First-principles data

LDA run on NaHgPbSb (space group F-43m) finished: cell volume = 417.7 Å³, number of formula units Z = 4
r2SCAN run on PtTl2 (space group P63/mmc) finished: cell volume V (6 atoms) = 153.8 Å³
r2SCAN run on PbGe (space group F-43m) finished: volume of the unit cell = 253.6 Å³, number of atoms in the cell = 8, volume per atom = 31.70 Å³
PBEsol run on PtNiSi2 (space group Pmc21) finished: volume of the unit cell = 106.6 Å³, number of formula units Z = 2, volume per atom = 13.33 Å³
PBEsol run on SiO2 (space group Fd-3m) finished: unit cell volume = 411.0 Å³, number of atoms in the cell = 24
PBEsol run on Mg5Pd4Pt (space group P4/mmm) finished: volume of the conventional unit cell (Z = 1) = 154.6 Å³
r2SCAN run on Ca2HoSbO6 (space group R3) finished: volume of the unit cell (hexagonal axes) = 400.8 Å³, number of formula units Z = 3, volume per atom = 13.36 Å³
r²SCAN+rVV10 run on Bi2ScS4Br (space group C2/m) finished: unit cell volume (Z = 2) = 382.7 Å³, volume per atom = 23.92 Å³
rev-vdW-DF2 run on SrIn2S4 (space group I422) finished: unit cell volume (Z = 2) = 364.7 Å³, volume per atom = 26.05 Å³
PBE run on δ-TiH2 (space group Fm-3m) finished: unit cell volume = 86.52 Å³, number of formula units Z = 4, volume per atom = 7.210 Å³
PBEsol run on MoIr2 (space group I41/amd) finished: unit-cell volume (Z = 8) = 344.5 Å³
PBEsol run on Nb2C (space group P-3m1) finished: conventional cell volume = 41.37 Å³, number of atoms in the cell = 3